compound	space group	functional	remark	net magnetic moment [μB per formula unit]
Tl2OsF6	C2/m, No. 12	DFT-r2SCAN	the magnetic order is undecided	0.00